r²SCAN+rVV10 run on Y₆SnTe₂Se₃ in C2/m finished: D(EF) with spin-orbit interaction = 0.39 per eV per atom
vdW-DF-cx run on ZrCuSi in Pnma (remark: doubtful: it includes the strain energy of another functional's geometry) finished: heat of formation = -0.70 eV/atom